{"formula": "yttrium nickel tin germanide Y4Ni2SnGe4", "sg": "C2/m", "xc": "DFT-r2SCAN", "elastic constant (C44) [GPa]": 62.5, "elastic constant (C55) [GPa]": 43.3, "elastic constant (C66) [GPa]": 56.5, "elastic constant (C15) [GPa]": -9.3, "elastic constant (C25) [GPa]": 0.0, "elastic constant (C35) [GPa]": 4.0}
{"formula": "La(CN2)F", "sg": "Cmcm", "case": "holes", "xc": "r2SCAN with spin–orbit coupling", "Seebeck coefficient at 900 K (doping 1e+18 per cm³) [μV/K]": 646, "Seebeck coefficient at 900 K (doping 1e+19 per cm³) [μV/K]": 448, "Seebeck coefficient at 900 K (doping 1e+20 per cm³) [μV/K]": 256, "Seebeck coefficient at 900 K (doping 1e+21 per cm³) [μV/K]": 102}
{"formula": "RbLi3(NO3)4", "sg": "R32", "xc": "DFT-r2SCAN", "energy above hull [meV/atom]": 46, "cohesive energy [eV/atom]": 3.93, "density [g/cm³]": 2.54}
{"formula": "CoTi(PO4)2", "sg": "P1", "xc": "r2SCAN+U", "energy above hull [meV/atom]": 22, "density [g/cm³]": 3.40}
{"formula": "Sr6RhSb2", "sg": "P-62m", "xc": "r2SCAN+rVV10", "plasma frequency [eV]": 0.91, "rms Fermi velocity [×10⁵ m/s]": 1.30, "resistivity times mean free path [×10⁻¹⁶ Ω m²]": 99.7, "lowest plasma frequency [eV]": 0.53, "highest plasma frequency [eV]": 1.39, "resistivity times mean free path along best axis [×10⁻¹⁶ Ω m²]": 51.1}
{"formula": "zirconium mercury nitride Zr2HgN", "sg": "Cmcm", "xc": "DFT-PBEsol", "lowest optical phonon at the zone centre (negative if imaginary) [cm⁻¹]": 51.40}
{"formula": "LaZnAl2Si", "sg": "I4mm", "xc": "DFT-r2SCAN", "resistivity rise at 300 K [% per K]": 0.38, "resistivity at 77 K [μΩ cm]": 3.5, "resistivity of 8nm wire along best of three axes at 300 K [μΩ cm]": 32, "current weighted mean free path at 300 K [nm]": 6.0, "Drude lifetime at 300 K [fs]": 8.0, "electronic thermal conductivity by Wiedemann Franz at 300 K [W/(m K)]": 29}
{"formula": "CrCo2Zn2", "sg": "I4/mmm", "xc": "DFT-r2SCAN", "volume [Å³ per atom]": 12}